1. BaCu<sub>2</sub>Te<sub>2</sub>Se<sub>6</sub> (#2): r2SCAN+rVV10 B/G ratio 1.95, speed of longitudinal sound waves 2.66 km/s, shear-wave speed c<sub>s</sub> 1.47 km/s, Debye velocity 1.64 km/s, T<sub>Debye</sub> 162 K, κ<sub>min</sub> 0.34 W/mK
2. HfVPt6 (P4/mmm): r2SCAN (remark: metallic, and in good metals electrons carry most of the heat) B/G ratio 2.26, speed of longitudinal sound waves 4.59 km/s, shear-wave speed c<sub>s</sub> 2.42 km/s, Debye velocity 2.71 km/s, T<sub>Debye</sub> 323 K, κ<sub>min</sub> 0.84 W/mK
3. LiScO<sub>2</sub> (#141): r2SCAN B/G ratio 1.50, speed of longitudinal sound waves 8.49 km/s, shear-wave speed c<sub>s</sub> 5.04 km/s, Debye velocity 5.58 km/s, T<sub>Debye</sub> 768 K, κ<sub>min</sub> 2.2 W/mK
4. Ba2ErCu4O8 (Cmmm): r2SCAN (remark: metallic, and in good metals electrons carry most of the heat) B/G ratio 2.34, speed of longitudinal sound waves 5.23 km/s, shear-wave speed c<sub>s</sub> 2.73 km/s, Debye velocity 3.05 km/s, T<sub>Debye</sub> 384 K, κ<sub>min</sub> 1.1 W/mK
5. TaFeCoZn (#216): r2SCAN (remark: metallic, and in good metals electrons carry most of the heat) B/G ratio 1.78, speed of longitudinal sound waves 5.06 km/s, shear-wave speed c<sub>s</sub> 2.87 km/s, Debye velocity 3.19 km/s, T<sub>Debye</sub> 403 K, κ<sub>min</sub> 1.1 W/mK
6. CoNi<sub>5</sub> (#12): r2SCAN (remark: metallic, and in good metals electrons carry most of the heat) B/G ratio 2.06, speed of longitudinal sound waves 6.27 km/s, shear-wave speed c<sub>s</sub> 3.41 km/s, Debye velocity 3.80 km/s, T<sub>Debye</sub> 516 K, κ<sub>min</sub> 1.5 W/mK
7. HgIn4P4S (R3m): r2SCAN+rVV10 B/G ratio 2.30, speed of longitudinal sound waves 4.52 km/s, shear-wave speed c<sub>s</sub> 2.37 km/s, Debye velocity 2.65 km/s, T<sub>Debye</sub> 268 K, κ<sub>min</sub> 0.59 W/mK
8. WMo<sub>6</sub>Cr (#123): r2SCAN (remark: metallic, and in good metals electrons carry most of the heat) B/G ratio 1.99, speed of longitudinal sound waves 6.18 km/s, shear-wave speed c<sub>s</sub> 3.39 km/s, Debye velocity 3.78 km/s, T<sub>Debye</sub> 454 K, κ<sub>min</sub> 1.2 W/mK
9. Sr2RhF7 (P21/c): r2SCAN B/G ratio 2.79, speed of longitudinal sound waves 4.48 km/s, shear-wave speed c<sub>s</sub> 2.20 km/s, Debye velocity 2.47 km/s, T<sub>Debye</sub> 307 K, κ<sub>min</sub> 0.86 W/mK
10. BaCa<sub>2</sub>RuO<sub>5</sub> (#71): r2SCAN (remark: metallic, and in good metals electrons carry most of the heat) B/G ratio 1.89, speed of longitudinal sound waves 6.52 km/s, shear-wave speed c<sub>s</sub> 3.63 km/s, Debye velocity 4.05 km/s, T<sub>Debye</sub> 501 K, κ<sub>min</sub> 1.3 W/mK
11. LaGeS<sub>3</sub> (#14): r2SCAN B/G ratio 2.08, speed of longitudinal sound waves 4.29 km/s, shear-wave speed c<sub>s</sub> 2.32 km/s, Debye velocity 2.59 km/s, T<sub>Debye</sub> 267 K, κ<sub>min</sub> 0.60 W/mK
12. Ti<sub>4</sub>Sn<sub>2</sub>CN (#164): r2SCAN (remark: metallic, and in good metals electrons carry most of the heat) B/G ratio 1.58, speed of longitudinal sound waves 6.40 km/s, shear-wave speed c<sub>s</sub> 3.75 km/s, Debye velocity 4.15 km/s, T<sub>Debye</sub> 505 K, κ<sub>min</sub> 1.3 W/mK